Calculated properties

According to r2SCAN + SOC, orthorhombic BrSbSe (space group Pnma) has a valence spin splitting of 0.00 meV, a valence spin splitting coefficient α of 0.00 eV Å, a conduction spin splitting of 0.00 meV and a conduction spin splitting coefficient α of 0.00 eV Å.
According to r2SCAN, rhombohedral CaN₂Zr (space group R-3m) (300 K) has a frequency below which heat is carried (50%) of 128 cm-1 and a frequency below which heat is carried (90%) of 305 cm-1.
At the r2SCAN level, monoclinic Co₂Fe₃Ir₄ (space group C2/m) shows a mean Bader charge (Fe) of 0.67 e, a mean Bader charge (Co) of 0.36 e and a mean Bader charge (Ir) of -0.68 e.
According to r2SCAN with HSE06 band edges, a Sr_Ag center in monoclinic AgAsO₅Sn (space group C2/c) has a transition level above valence band (+1/0) of 2.25 eV and a transition level below conduction band (+1/0) of 0.04 eV.
According to r2SCAN, LaAg4Al8 (space group I4/mmm) has a permittivity at 633 nm (ε1) of -8.5 and a permittivity at 633 nm (ε2) of 32.
According to HSE06, cubic CaNSc₃ (space group Pm-3m) has a lowest optical phonon at the zone centre (negative if imaginary) of 156.5 cm⁻¹.
At the r2SCAN with HSE06 band edges level, a V_Mg center in orthorhombic Ca₄MgN₆Si₂ (space group Fddd) shows a zero phonon line (electron capture at charge -1) of 2.57 eV, a relaxation energy (electron capture at charge -1) of 0.41 eV, a mean phonon energy (electron capture at charge -1) of 62 meV, a lower bound on the Huang Rhys factor (electron capture at charge -1) of 6.6, a classical barrier to nonradiative capture (electron capture at charge -1) of 2.87 eV and an emission peak if radiative (electron capture at charge -1) of 2.16 eV.
According to HSE06+BSE, orthorhombic Ca₄GeO₈Si (space group F222) has a refractive index at 589 nm with excitons of 1.839.